Q: What does r2SCAN give for Pt2Al3 in P-3m1 (T = 600 K)?
A: The cubic anharmonic force as a percentage of the harmonic force at classical thermal displacements is 25, the percent of heat-carrying phonon scattering due to four-phonon processes is 10 and the percentage contribution of tunneling to thermal conductivity is 3.

Q: What does r2SCAN + spin-orbit coupling give for Mn2Co2RhIrAl2 in P-4m2?
A: The magnetic anisotropy constant K is -2.67 MJ/m³, the E_MCA is -0.42 meV per magnetic atom and the spin magnetization is 0.97 T.

Q: What does r2SCAN+rVV10 give for TaCo2In in Fm-3m?
A: The electronic density of states near the Fermi level (within about 0.2 eV) is 0.208 states/eV per atom, the Fermi-surface average of vF is 4.940 10⁵ m/s, the spin polarization near the Fermi level is 91.65 % and the largest local magnetic moment (spin contribution) is 1.183 Bohr magnetons.

Q: What does r2SCAN give for Ba2LaPuO6 in P21/c?
A: The electron DOS effective mass is 33 m₀, the effective density of states in the conduction band at 300 K is 4.7e+21 per cm³, the separation between the lowest conduction band and the next one of the same spin is 0.00 eV, the hole effective mass mh* is 9.9 m₀, the density-of-states mass md* for holes is 8.5 m₀ and the Nv at 300 K is 6.2e+20 per cm³.

Q: What does optB86b-vdW give for Rh2PdZn3 in P4/mmm (pressure: 12 GPa)?
A: The electronic density of states near the Fermi level (within about 0.2 eV) is 0.385 states/eV per atom.

Task: estimate the r2SCAN result for AgZrTeO6 in C2/c.
Answer: calculated band gap 0.64 eV

Q: What does r2SCAN+D3(BJ) give for C20H8S2 in P21/c (pressure: 4.5 GPa) (remark: without LO-TO splitting)?
A: The highest phonon wavenumber at q = 0 (without LO–TO splitting) is 3269 cm-1.

Task: estimate the r2SCAN result for CrSiSe2F in P4/mmm.
Answer: average volume of chromium atoms by Bader partitioning 15.8 Å3, average volume of silicon atoms by Bader partitioning 8.1 Å3, average volume of selenium atoms by Bader partitioning 26.2 Å3 and average volume of fluorine atoms by Bader partitioning 11.5 Å3